Computed values

| Compound | Space group | Case | Method | Remark | Result |
|---|---|---|---|---|---|
| BGO (bismuth orthogermanate) | - | Sn-for-Bi substitution | r2SCAN with HSE06 band edges | - | zero-phonon line for electron capture in charge state 0 2.59 eV; relaxation energy E_rel (electron capture, initial charge 0) 1.07 eV; avg. phonon energy (e⁻ capture at q = 0) 54 meV; lower limit on the Huang–Rhys factor for electron capture by a center of charge 0 20.1; classical activation energy for non-radiative electron capture by a centre of charge 0 0.53 eV; photoluminescence peak energy for radiative recombination of a conduction-band electron with the defect in charge state 0 1.51 eV |
| Al1 Ba2 Se5 Y1 | P-1, triclinic | missing Al atom | r2SCAN+rVV10 with HSE06 band edges | further charges may be stable | no-phonon line energy for hole trapping by the defect in charge state -2 1.50 eV; relaxation energy E_rel (hole capture, initial charge -2) 1.05 eV; mean phonon energy E_ph for capture of a hole by the -2 charge state 5 meV; lower limit on the Huang–Rhys factor for hole capture by a center of charge -2 191.6; crossing-point barrier for nonradiative multiphonon hole capture by the center in charge state -2 0.05 eV |
| Al2 Mg1 Se4 | R-3m, rhombohedral | Al antisite on the Se site, 6c site (0, 0, 0.12) | r2SCAN+rVV10 with HSE06 band edges | further charges may be stable | zero-phonon line for electron capture in charge state +2 1.13 eV; relaxation energy E_rel (electron capture, initial charge +2) 0.57 eV; avg. phonon energy (e⁻ capture at q = +2) 27 meV; classical activation energy for non-radiative electron capture by a centre of charge +2 0.14 eV; photoluminescence peak energy for radiative recombination of a conduction-band electron with the defect in charge state +2 0.57 eV; full width at half maximum of the emission band at room temperature for electron capture at charge +2 0.42 eV |
| orthorhombic lanthanum scandium oxide | Pnma, orthorhombic | missing O atom, 4c site (0.47, 0.25, 0.6) | r2SCAN with HSE06 band edges | further charges may be stable | no-phonon line energy for hole trapping by the defect in charge state +1 3.19 eV; relaxation energy E_rel (hole capture, initial charge +1) 0.83 eV; mean phonon energy E_ph for capture of a hole by the +1 charge state 54 meV; lower limit on the Huang–Rhys factor for hole capture by a center of charge +1 15.3; crossing-point barrier for nonradiative multiphonon hole capture by the center in charge state +1 1.67 eV; emission peak energy for radiative hole capture in charge state +1 2.36 eV |
| polar orthorhombic zirconium(IV) oxide | - | Li-for-Zr substitution | r2SCAN with HSE06 band edges | further charges may be stable | zero-phonon line for electron capture in charge state -1 3.63 eV |
| Ba4 F17 La3 | P1, triclinic | Y-for-Ba substitution, Wyckoff site 1a, x = 0.43, y = 0.84, z = 0.7 | r2SCAN with HSE06 band edges | - | no-phonon line energy for hole trapping by the defect in charge state 0 7.10 eV; relaxation energy E_rel (hole capture, initial charge 0) 1.65 eV; mean phonon energy E_ph for capture of a hole by the 0 charge state 30 meV; lower limit on the Huang–Rhys factor for hole capture by a center of charge 0 55.3; crossing-point barrier for nonradiative multiphonon hole capture by the center in charge state 0 4.51 eV; emission peak energy for radiative hole capture in charge state 0 5.45 eV |
| Ag2 Mg1 S4 Sn1 | I-4, tetragonal | Mn-for-Sn substitution | r2SCAN with HSE06 band edges | further charges may be stable | no-phonon line energy for hole trapping by the defect in charge state -1 1.09 eV; relaxation energy E_rel (hole capture, initial charge -1) 0.16 eV; emission peak energy for radiative hole capture in charge state -1 0.93 eV; FWHM at room temperature of the luminescence from hole capture by a centre of charge -1 0.21 eV |
| Ba3 Ca2 N6 Si2 | C2/c, monoclinic | Al-for-Si substitution | r2SCAN with HSE06 band edges | - | zero-phonon line for electron capture in charge state 0 2.00 eV; relaxation energy E_rel (electron capture, initial charge 0) 0.37 eV; avg. phonon energy (e⁻ capture at q = 0) 54 meV; photoluminescence peak energy for radiative recombination of a conduction-band electron with the defect in charge state 0 1.63 eV |
| monoclinic RbTaO3 | C2/m | N on O's site, site 4i at 0.12 0 0.45 | r2SCAN with HSE06 band edges | further charges may be stable | zero-phonon line for electron capture in charge state 0 3.20 eV; relaxation energy E_rel (electron capture, initial charge 0) 1.41 eV; avg. phonon energy (e⁻ capture at q = 0) 57 meV; lower limit on the Huang–Rhys factor for electron capture by a center of charge 0 24.9; classical activation energy for non-radiative electron capture by a centre of charge 0 0.57 eV; photoluminescence peak energy for radiative recombination of a conduction-band electron with the defect in charge state 0 1.79 eV |
| B3 O9 Rb1 Zn4 | P2/c, monoclinic | Be-for-B substitution, 2f position, fractional coordinates 0.5, 0.65, 0.25 | r2SCAN with HSE06 band edges | further charges may be stable | zero-phonon line for electron capture in charge state 0 3.59 eV; relaxation energy E_rel (electron capture, initial charge 0) 0.88 eV; avg. phonon energy (e⁻ capture at q = 0) 82 meV; lower limit on the Huang–Rhys factor for electron capture by a center of charge 0 10.7; classical activation energy for non-radiative electron capture by a centre of charge 0 2.07 eV; photoluminescence peak energy for radiative recombination of a conduction-band electron with the defect in charge state 0 2.70 eV |
| Mg2 P2 Zn1 | P3m1, trigonal | missing Zn atom | r2SCAN with HSE06 band edges | further charges may be stable | zero-phonon line for electron capture in charge state +4 1.43 eV; relaxation energy E_rel (electron capture, initial charge +4) 0.35 eV; avg. phonon energy (e⁻ capture at q = +4) 28 meV; lower limit on the Huang–Rhys factor for electron capture by a center of charge +4 12.4; classical activation energy for non-radiative electron capture by a centre of charge +4 0.83 eV; photoluminescence peak energy for radiative recombination of a conduction-band electron with the defect in charge state +4 1.08 eV |
| bixbyite yttrium sesquioxide | - | Si-for-O substitution | HSE | - | no-phonon line energy for hole trapping by the defect in charge state +3 3.31 eV; mean phonon energy E_ph for capture of a hole by the +3 charge state 54 meV; emission peak energy for radiative hole capture in charge state +3 2.38 eV |
| N1 O1 S2 Y3 | C2/m, monoclinic | missing S atom, Wyckoff 4i, at 0.22 0 0.15 in direct coordinates | r2SCAN with HSE06 band edges | further charges may be stable | zero-phonon line for electron capture in charge state +2 1.72 eV; relaxation energy E_rel (electron capture, initial charge +2) 0.55 eV; avg. phonon energy (e⁻ capture at q = +2) 37 meV; lower limit on the Huang–Rhys factor for electron capture by a center of charge +2 14.8; classical activation energy for non-radiative electron capture by a centre of charge +2 0.62 eV; photoluminescence peak energy for radiative recombination of a conduction-band electron with the defect in charge state +2 1.17 eV |
| h-boron nitride | P6_3/mmc, hexagonal | As-for-N substitution | DD-RSH-CAM | further charges may be stable | zero-phonon line for electron capture in charge state +1 5.52 eV; relaxation energy E_rel (electron capture, initial charge +1) 0.58 eV; avg. phonon energy (e⁻ capture at q = +1) 111 meV; photoluminescence peak energy for radiative recombination of a conduction-band electron with the defect in charge state +1 4.94 eV; full width at half maximum of the emission band at room temperature for electron capture at charge +1 0.61 eV |